First-principles data

Within rev-vdW-DF2, triclinic SnC2N2Te2 (P-1) is found to have a unit-cell volume of 337.5 Å³ and a number of atoms in the cell of 14.
Within r2SCAN, hexagonal YbCuGe (P63/mmc) is found to have a unit-cell volume (6 atoms) of 114.7 Å³.
Within r2SCAN, perovskite lanthanum indate is found to have a unit-cell volume of 281.6 Å³, a number of atoms in the cell of 20 and a volume per atom of 14.08 Å³.
orthorhombic SnSiO4 (Cmmm) was studied in PBE, where its unit-cell volume (12 atoms) equals 122.4 Å³.
Within r2SCAN+D3(BJ), monoclinic C12H8AgN5O3 (C2) is found to have a unit-cell volume of 618.0 Å³ and a number of atoms in the cell of 58.
Within r2SCAN+D3(BJ), NpI3 (Cmcm) is found to have a unit-cell volume of 606.6 Å³ and a number of atoms in the cell of 16.
Within PBE, tetragonal Li2HCl (P4/mmm) is found to have a unit-cell volume (Z = 1) of 55.40 Å³.
trigonal GaAlSiO (P3m1) was studied in PBEsol, where its unit-cell volume equals 70.35 Å³ and its number of atoms in the cell equals 4.
orthorhombic AgHg2BS4 (Pmn21) was studied in r2SCAN+rVV10, where its unit-cell volume equals 327.5 Å³ and its number of atoms in the cell equals 16.
Within PBEsol, monoclinic Nb2TiMo (C2/m) is found to have a unit-cell volume of 132.0 Å³ and a number of formula units Z of 2.
Within r2SCAN, monoclinic Sc3Hf2Ti3N8 (C2/m) is found to have a unit-cell volume of 344.0 Å³ and a number of formula units Z of 2.
Within MACE-MPA-0 (machine-learned potential), Ti2RhNi8 (C2/m) is found to have a unit-cell volume of 263.2 Å³, a number of atoms in the cell of 22 and a volume per atom of 11.96 Å³.
monoclinic Y4CI5 (C2/m) was studied in r2SCAN+rVV10, where its unit-cell volume (20 atoms) equals 607.8 Å³.
Within r2SCAN+rVV10, BeGa2Te4 (I-4) is found to have a unit-cell volume of 396.5 Å³, a number of formula units Z of 2 and a volume per atom of 28.32 Å³.
Ga2SnVO4 (C2/m) was studied in r2SCAN+U+rVV10, where its unit-cell volume (Z = 2) equals 232.5 Å³.
Within PBE, 4H-Au (P63/mmc) is found to have a unit-cell volume (4 atoms) of 73.44 Å³.